La$_{2}$Pd$_{3}$Si (space group Fmmm) by DFT (r2SCAN) => interband ε2 (3 eV) 11, interband ε2 (5 eV) 6.6
SnGeO$_{3}$ (space group R-3) by r2SCAN+rVV10 => rms displacement along one axis at 0 K (Sn) 0.036 Å, rms displacement along one axis at 0 K (Ge) 0.035 Å, rms displacement along one axis at 0 K (O) 0.053 Å
InGaAsSb (space group R3m) by WC => density of states within about 0.2 eV of the Fermi level 0.111 states/eV per atom
La$_{2}$Pt$_{4}$Ga$_{3}$P (space group P-4m2) by DFT (r2SCAN) => formation energy -1.08 eV/atom
HgRhTeO$_{6}$ (space group C2/c) by DFT (r2SCAN) => electron mass (at 9° from the normal to the bc plane) 1.6 m_e, electron mass (along b) 4.8 m_e, electron mass (at 9° from c) 5.2 m_e
stannite Cu2ZnSiTe4 (space group I-42m), Te 3d5/2 core level by hybrid DFT (HSE06) => binding energy from the valence band top 569.80 eV
Rb$_{3}$U$_{2}$PuS$_{6}$ (space group C2/m) by r2SCAN+rVV10 => site moments (U) 2.50 μB, site moments (Pu) 4.89 μB
RbNaAgAs (space group P2$_{1}$/m) by r2SCAN+rVV10 => electron density of states mass 0.44 m_e, effective density of conduction states at 300 K 7.4e+18 per cm³, distance to the next conduction band 0.30 eV, hole mass 1.2 m_e, hole density of states mass 1.3 m_e, effective density of valence states at 300 K 3.8e+19 per cm³